* Cd1 Cu3 O12 Ti4 (Im-3, cubic): r²SCAN+U unit cell volume 404.8 Å³, number of atoms in the cell 40, volume per atom 10.12 Å³
* AgTeF6 (Fm-3m): MS1 unit cell volume 642.2 Å³, number of atoms in the cell 32, volume per atom 20.07 Å³
* Co2 Ni1 (Fd-3m, cubic): r2SCAN meta-GGA unit cell volume 271.7 Å³, number of formula units Z 8, volume per atom 11.32 Å³
* B2 Ga1 N2 P1 (I-4m2, tetragonal): r2SCAN meta-GGA unit cell volume (Z = 2) 115.7 Å³, volume per atom 9.643 Å³
* O3 W1 (R3, rhombohedral): r²SCAN+D4 unit cell volume (hexagonal axes, Z = 12) 634.6 Å³
* Se4 Sn1 Ta1 (P2/m, monoclinic): PBE+D3(BJ) unit cell volume 145.4 Å³, number of atoms in the cell 6
* Li1 Lu1 O2 (P6$_3$/mmc, hexagonal): r2SCAN meta-GGA unit cell volume (Z = 2) 114.2 Å³
* As1 Ba1 Bi1 O1 Sr3 (I4mm, tetragonal): HSE06 hybrid DFT unit cell volume (Z = 2) 433.4 Å³
* Cs1 Na1 S4 W1 (I-4, tetragonal): r²SCAN+rVV10 unit cell volume (14 atoms) 431.5 Å³
* Sn8Si17O32S18 (P-3m1): r²SCAN+rVV10 unit cell volume (Z = 1) 1327 Å³
* Bi2 Sb2 Se3 Te3 (R3m, rhombohedral): PBE+D3(BJ) unit cell volume (hexagonal axes) 893.0 Å³, number of atoms in the cell 30
* Ag2 In3 Sn3 (C222, orthorhombic): SevenNet-l3i5 (machine-learned potential) (remark: doubtful: it relaxed to a cell whose proportions differ from the given one's by over 8%) unit cell volume (Z = 2) 403.4 Å³
* Al1 Ca1 Si1 (Imma, orthorhombic): PET-OMAD-S (machine-learned potential) unit cell volume 228.1 Å³, number of formula units Z 4
* ScTiAl2 (P4/mmm): r2SCAN meta-GGA unit cell volume 71.40 Å³, number of formula units Z 1
* Na3AuB3H3 (Im-3): r2SCAN meta-GGA unit cell volume 1455 Å³, number of formula units Z 8
* Ag2 C1 O3 (P2$_1$/m, monoclinic): PET-OMat-S+D3(BJ) (machine-learned potential) unit cell volume (12 atoms) 150.6 Å³
* Co2Al2SiGe (Imma): GAM (remark: doubtful) unit cell volume 312.4 Å³, number of atoms in the cell 24
* BiMgF6 (P-31c): r2SCAN meta-GGA unit cell volume (16 atoms) 223.2 Å³, volume per atom 13.95 Å³
* Mo2 Si1 (P6$_2$22, hexagonal): GGA-PBEsol unit cell volume (Z = 6) 256.3 Å³
* Ca2 N1 (R-3m, rhombohedral): r2SCAN meta-GGA unit cell volume (hexagonal axes) 215.7 Å³, number of atoms in the cell 9, volume per atom 23.97 Å³
* Cs1 Gd1 O2 (R-3m, rhombohedral): HSE06 hybrid DFT unit cell volume (hexagonal axes) 229.6 Å³, number of formula units Z 3
* Rb3Lu(PO4)2 (P-3m1): HSE06 hybrid DFT unit cell volume 226.5 Å³, number of formula units Z 1, volume per atom 16.18 Å³
* Fe3 Pd2 Sb10 (P2$_1$2$_1$2, orthorhombic): r²SCAN+rVV10 unit cell volume (30 atoms) 642.9 Å³
* Ag2 Ca3 Mg1 (P4/mmm, tetragonal): AM05 unit cell volume (6 atoms) 156.0 Å³, volume per atom 25.99 Å³
* Se2 Zr1 (P2$_1$/m, monoclinic): r2SCAN meta-GGA unit cell volume (Z = 2) 141.8 Å³
* Hf1 S1 Se1 (R3m, rhombohedral): vdW-DF-cx unit cell volume (hexagonal axes, 9 atoms) 213.9 Å³
* Sc2AuSi3 (Fmmm): r2SCAN meta-GGA unit cell volume (Z = 8) 849.1 Å³
* α-Ta2C (P-3m1): r2SCAN meta-GGA unit cell volume 41.40 Å³, number of formula units Z 1, volume per atom 13.80 Å³
* As2 Ba1 Pd2 (Fmmm, orthorhombic): PET-OMat-S (machine-learned potential) unit cell volume (20 atoms) 432.7 Å³, volume per atom 21.64 Å³
* BiRhCl6 (C2): rVV10 unit cell volume 429.3 Å³, number of formula units Z 2, volume per atom 26.83 Å³
* V3 W2 (Fmmm, orthorhombic): HSE06 hybrid DFT unit cell volume 281.0 Å³, number of atoms in the cell 20
* ZrSi2 (Cmcm): optB86b-vdW unit cell volume (Z = 4) 200.4 Å³, volume per atom 16.70 Å³